DFT results

1. In3N2Sb [P31m, No. 157]: DFT-PBEsol unit cell volume (12 atoms) 248.0 Å³
2. Li6LaSb2As [R3m, No. 160]: r²SCAN+rVV10 unit cell volume (hexagonal axes, 30 atoms) 584.1 Å³
3. Mg6NiFeO8 [I4/mmm, No. 139]: r²SCANh cell volume 297.0 Å³, number of formula units Z 2, volume per atom 9.280 Å³
4. Ta2NbWO6 [R3]: hybrid DFT (HSE06) volume of the conventional unit cell (hexagonal axes) 334.5 Å³, number of atoms in the cell 30, volume per atom 11.15 Å³